Computed values

At the r²SCAN level, Li2MgBr4 (space group Cmmm) shows a unit cell volume (Z = 2) of 328.1 Å³ and a volume per atom of 23.43 Å³.
According to LDA, beta-GaAlO3 has a unit cell volume (20 atoms) of 192.9 Å³ and a volume per atom of 9.646 Å³.
According to r²SCAN, trigonal Mn2Ge (space group P-3m1) has a unit cell volume (3 atoms) of 44.46 Å³ and a volume per atom of 14.82 Å³.
According to MACE-MPA-0 (machine-learned potential), orthorhombic Pt3Fe2Ni (space group Pmm2) has a unit cell volume (Z = 1) of 83.44 Å³.
According to PBEsol, L12 Pt3Zn (space group Pm-3m) has a unit cell volume of 58.20 Å³ and a number of atoms in the cell of 4.
According to PET-OMAD-S (machine-learned potential), orthorhombic MgSe2 (space group Pnnm) has a unit cell volume of 136.2 Å³ and a number of formula units Z of 2.
At the r2SCAN+rVV10 level, Cs2PbCdTe4 (space group I-42m) shows a unit cell volume (16 atoms) of 627.0 Å³.
According to r²SCAN, rhombohedral In3Ga2AsSb4 (space group R3m) has a unit cell volume (hexagonal axes) of 939.5 Å³, a number of formula units Z of 3 and a volume per atom of 31.32 Å³.
At the rev-vdW-DF2 level, hexagonal WSeTe (space group P-6m2) shows a unit cell volume of 137.5 Å³ and a number of atoms in the cell of 6.
At the r²SCAN level, orthorhombic Sc2Ga3N5 (space group Imm2) shows a unit cell volume of 250.8 Å³ and a number of formula units Z of 2.
At the PET-OMAD-S (machine-learned potential) level, Sc4InAl2N7 (space group Cm) shows a unit cell volume of 295.8 Å³, a number of formula units Z of 2 and a volume per atom of 10.56 Å³.
At the PBE level, tetragonal Sr2HfZrO6 (space group I4/m) shows a unit cell volume of 281.1 Å³ and a number of formula units Z of 2.